First-principles data

1. AlNbSe4I4 (P-1, triclinic): r2SCAN+rVV10 volume of the unit cell 700.0 Å³, number of atoms in the cell 20
2. C6H5ClN4 (P21/c, monoclinic): r2SCAN+rVV10 volume of the unit cell (Z = 4) 662.4 Å³
3. ordered BaMgSi0.75Ge0.25 (Pm, monoclinic): MACE-MPA-0 (machine-learned potential) volume of the unit cell (12 atoms) 340.0 Å³
4. CaBi2S4 (R-3m, rhombohedral): r2SCAN+rVV10 volume of the unit cell (hexagonal axes) 532.5 Å³, number of atoms in the cell 21, volume per atom 25.35 Å³